Calculated properties

According to r2SCAN+U, Ba1 Ni1 O8 Se2 in R-3 (remark: the magnetic order is undecided) has a magnetic moment per formula unit of 2.00 μB.